* SmZn2Al2 (001) (I4/mmm), terminated by a half-occupied layer of Sm, with Zn beneath: r²SCAN surface energy per unit area 1.70 J/m2